First-principles data

Ca2AgIn (space group Fm-3m, cubic) / r²SCAN / formation energy: -0.41 eV per atom
AuGa2AlSb4 (space group C2/m, monoclinic) / MACE-MPA-0 (machine-learned potential) / formation energy: 0.03 eV per atom